Simulation summary

According to r2SCAN meta-GGA, Sr5Ga2Sb [I4/mcm] has an electrons outside the atoms per formula unit of 0.17.
According to r2SCAN meta-GGA, Ca9 N2 Sn3 [P-3m1, no. 164] has an electrons outside the atoms per formula unit of 0.48.